DFT results

formula; space group; functional; remark; result
AuAlPt2F12; P-1; GGA-PBEsol; -; "volume of the unit cell 213.3 Å³; number of formula units Z 1"
B2 AuLu; Pm-3m, no. 221; GGA-PBEsol; -; "cell volume 42.13 Å³; number of atoms in the cell 2"
Ba3Ge6O9N4; P3; r²SCAN; -; conventional cell volume (Z = 1) 343.4 Å³
LaAlIn2O6; R-3, no. 148; r2SCAN+D3(BJ)-ATM; -; volume of the unit cell (hexagonal axes, 30 atoms) 414.7 Å³
MgTeO4; Cmcm, no. 63; GGA-PBEsol; -; volume of the conventional unit cell (24 atoms) 318.2 Å³
PtRhIn2; P4/mmm, no. 123; LDA; -; "cell volume 66.24 Å³; number of formula units Z 1"
W4MoGaB2; I4/mcm, no. 140; r²SCAN; -; cell volume V (Z = 4) 410.9 Å³
AgBSe2; I-42d, no. 122; r²SCAN; -; "unit cell volume 305.7 Å³; number of atoms in the cell 16"
NiW2O6; P1, no. 1; r2SCAN+U; -; "unit cell volume 105.1 Å³; number of formula units Z 1"
V2In3; C2/m, no. 12; SevenNet-l3i5 (machine-learned potential); doubtful: it relaxed to a cell whose proportions differ from the given one's by over 8%; "unit cell volume (10 atoms) 194.3 Å³; volume per atom 19.43 Å³"
AuCd; P-6m2, no. 187; revPBE; -; "conventional cell volume 40.03 Å³; number of formula units Z 1; volume per atom 20.02 Å³"
MoCo2B2; I4/mmm, no. 139; GGA-PBEsol; -; "unit-cell volume 91.15 Å³; number of formula units Z 2"
KScPb2O6; Amm2, no. 38; r²SCAN; -; "unit cell volume 305.6 Å³; number of formula units Z 2"
CsMoO3; P21/m; r²SCAN; -; "unit cell volume 248.3 Å³; number of formula units Z 2; volume per atom 24.83 Å³"
La2SbN; P4/nmm, no. 129; r2SCAN+rVV10; -; "cell volume 214.6 Å³; number of formula units Z 2"
W3TeO12; R-3, no. 148; r2SCAN+U; -; "volume of the unit cell (hexagonal axes, 48 atoms) 602.4 Å³; volume per atom 12.55 Å³"
Hf3C2N; Immm, no. 71; GGA-PBEsol; -; "volume of the unit cell 143.1 Å³; number of atoms in the cell 12"
WP4O12; C2/m, no. 12; r2SCAN+U; -; "volume of the unit cell (Z = 4) 1140 Å³; volume per atom 16.77 Å³"
SnGeO3; R-3, no. 148; r2SCAN+rVV10; -; unit cell volume (hexagonal axes, Z = 6) 437.9 Å³
Li4Si2S5O; Cm, no. 8; SevenNet-0 (machine-learned potential); -; unit cell volume (Z = 2) 436.0 Å³
copper tantalum nitride; R-3m, no. 166; GGA-PBEsol; -; "cell volume V (hexagonal axes) 124.6 Å³; number of atoms in the cell 12; volume per atom 10.39 Å³"
PrHf2F11; Ibam, no. 72; r²SCAN; -; "unit cell volume (56 atoms) 854.6 Å³; volume per atom 15.26 Å³"
PbHg4SSe4; R3m; r²SCAN; -; "cell volume (hexagonal axes, Z = 3) 726.7 Å³; volume per atom 24.22 Å³"
selenium; P3_221, no. 154; r2SCAN+D3(BJ); -; unit-cell volume (9 atoms) 256.4 Å³